Calculated properties

When orthorhombic RhTi₃ [Cmcm, orthorhombic] is calculated with r2SCAN, the unit-cell volume (Z = 4) is 249.7 Å³.

When In4NAs2Sb [Pmm2] is calculated with PET-OMAD-S (machine-learned potential), the unit-cell volume is 206.4 Å³ and the number of atoms in the cell is 8.

We ran r2SCAN on orthorhombic Ba₃O₈Ti₃ [Cmcm, orthorhombic] and found that its unit-cell volume (Z = 4) is 804.7 Å³.

We ran r2SCAN on monoclinic Al₄N₃Sb [Pm, monoclinic] and found that its unit-cell volume is 121.2 Å³ and its number of atoms in the cell is 8.

We ran LDA on hexagonal MoS₄W [P6̄m2, hexagonal] and found that its unit-cell volume is 101.1 Å³ and its number of atoms in the cell is 6.

When rhombohedral As₇BGa₅In [R3m, rhombohedral] is calculated with SG4, the unit-cell volume (hexagonal axes) is 924.9 Å³ and the number of formula units Z is 3.

We ran r2SCAN+rVV10 on hexagonal La₂NiSb₂ [P6₃/mmc, hexagonal] and found that its unit-cell volume (10 atoms) is 277.9 Å³ and its volume per atom is 27.79 Å³.

We ran r2SCAN on monoclinic Au₇Pd₃ [C2/m, monoclinic] and found that its unit-cell volume (Z = 4) is 668.8 Å³.

We ran r2SCAN on NaSi10As4 [C2/m] and found that its unit-cell volume is 678.9 Å³ and its number of formula units Z is 2.

When orthorhombic C₈H₈O₄W [Aea2, orthorhombic] is calculated with r2SCAN+rVV10, the unit-cell volume is 934.1 Å³ and the number of formula units Z is 4.

We ran PET-MAD-S 1.6 (machine-learned potential) on C54 titanium digermanide [Fddd, orthorhombic] and found that its unit-cell volume (Z = 8) is 382.3 Å³.

When hexagonal tungsten(IV) selenide (WSe₂) [P6̄m2, hexagonal] is calculated with r2SCAN+rVV10, the unit-cell volume is 124.3 Å³, the number of formula units Z is 2 and the volume per atom is 20.72 Å³.

When orthorhombic La₂S₅Zr [Pmc2₁, orthorhombic] is calculated with r2SCAN, the unit-cell volume (Z = 2) is 361.6 Å³.

When tetragonal Se₃Sr₄Te [P4/mmm, tetragonal] is calculated with LDA, the unit-cell volume is 242.3 Å³ and the number of formula units Z is 1.

When NbRhIn [P63/mmc] is calculated with r2SCAN, the unit-cell volume is 102.1 Å³ and the number of atoms in the cell is 6.

We ran revPBE on orthorhombic chromium carbonyl (CrC₆O₆) [Pnma, orthorhombic] (remark: it relaxed far from the starting structure) and found that its unit-cell volume is 1364 Å³ and its number of atoms in the cell is 52.

We ran PET-OMAD-S (machine-learned potential) on cubic CdMg₇Si₄ [P4̄3m, cubic] and found that its unit-cell volume is 252.3 Å³ and its number of formula units Z is 1.

We ran r2SCAN on hexagonal AgB₆N₆O₆Ti₁₂ [P6̄2m, hexagonal] and found that its unit-cell volume (31 atoms) is 323.0 Å³.

We ran optB86b-vdW on orthorhombic AgBiBr₂S [Cmcm, orthorhombic] and found that its unit-cell volume (20 atoms) is 518.2 Å³.

When cubic CoHfInNi [F4̄3m, cubic] is calculated with HSE06, the unit-cell volume is 248.9 Å³ and the number of formula units Z is 4.

We ran r2SCAN on CaCdZn4 [P-6m2] and found that its unit-cell volume is 110.6 Å³, its number of formula units Z is 1 and its volume per atom is 18.43 Å³.

When monoclinic O₈ScTa₂Y [P2, monoclinic] is calculated with PBEsol, the unit-cell volume (Z = 1) is 144.9 Å³ and the volume per atom is 12.08 Å³.

When orthorhombic InN₂Sc₃Zn₂ [Amm2, orthorhombic] is calculated with PET-MAD-S 1.6 (machine-learned potential), the unit-cell volume is 255.3 Å³, the number of formula units Z is 2 and the volume per atom is 15.96 Å³.

When hexagonal GaTe₂Zr₆ [P6̄2m, hexagonal] is calculated with PET-OMat-S (machine-learned potential), the unit-cell volume is 197.6 Å³ and the number of formula units Z is 1.